compound & symmetry & theory & mean density of states in a window of roughly ±0.2 eV centred on E_F [states/eV per atom] & average v_F [10⁵ m/s] \\
\hline
NiSiGe & F-43m & HSE06 hybrid DFT & 0.256 & 9.268 \\